First-principles data

At the r2SCAN+rVV10 level, AgMn₂GeTe₄ (I-42m, no. 121) shows a states at Fermi level with spin-orbit coupling of 0.05 per eV per atom.